Calculated properties

Within r2SCAN+rVV10 shifted to the HSE06 gap, CaGa2Te4 [I422] is found to have a refractive index at 589 nm (E ⊥ c) of 3.51 and an index of refraction along c at a wavelength of 589 nm of 3.94.